First-principles data

compound  space group  functional  result
Ca6Mg2P  Fm-3m  DFT-r2SCAN  calcium 3d density of states at the Fermi energy per eV per calcium atom 0.67; phosphorus 3p density of states at the Fermi energy per eV per phosphorus atom 0.090
NiPdGe2  P21/m  DFT-r2SCAN  nickel 3d density of states at the Fermi energy per eV per nickel atom 0.49; palladium 4d density of states at the Fermi energy per eV per palladium atom 0.16; germanium 4s density of states at the Fermi energy per eV per germanium atom 0.075; germanium 4p density of states at the Fermi energy per eV per germanium atom 0.27
Y2NiGa8  P4/mmm  DFT-r2SCAN  yttrium 4d density of states at the Fermi energy per eV per yttrium atom 0.38; nickel 3d density of states at the Fermi energy per eV per nickel atom 0.37; gallium 4s density of states at the Fermi energy per eV per gallium atom 0.069; gallium 4p density of states at the Fermi energy per eV per gallium atom 0.21
La3CuZn2  P4/mmm  DFT-r2SCAN  lanthanum 5d density of states at the Fermi energy per eV per lanthanum atom 1.43; lanthanum 4f density of states at the Fermi energy per eV per lanthanum atom 0.12; copper 3d density of states at the Fermi energy per eV per copper atom 0.19; zinc 3d density of states at the Fermi energy per eV per zinc atom 0.021
Ag6TaF12  R-3  DFT-r2SCAN  silver 4d density of states at the Fermi energy per eV per silver atom 0.77; tantalum 5d density of states at the Fermi energy per eV per tantalum atom 0.023; fluorine 2p density of states at the Fermi energy per eV per fluorine atom 0.15
Mg6AuZn2  P-3m1  DFT-r2SCAN  gold 5d density of states at the Fermi energy per eV per gold atom 0.038; zinc 3d density of states at the Fermi energy per eV per zinc atom 0.004
Sn2TeSe3  Pmn21  r²SCAN+rVV10  tin 5s density of states at the Fermi energy per eV per tin atom 0.008; tin 5p density of states at the Fermi energy per eV per tin atom 0.003; tellurium 5s density of states at the Fermi energy per eV per tellurium atom 0.001; tellurium 5p density of states at the Fermi energy per eV per tellurium atom 0.091; selenium 4p density of states at the Fermi energy per eV per selenium atom 0.016
Y4PtTeSe2  P2/m  r²SCAN+rVV10  yttrium 4d density of states at the Fermi energy per eV per yttrium atom 0.84; platinum 5d density of states at the Fermi energy per eV per platinum atom 0.11; tellurium 5s density of states at the Fermi energy per eV per tellurium atom 0.006; tellurium 5p density of states at the Fermi energy per eV per tellurium atom 0.083; selenium 4p density of states at the Fermi energy per eV per selenium atom 0.094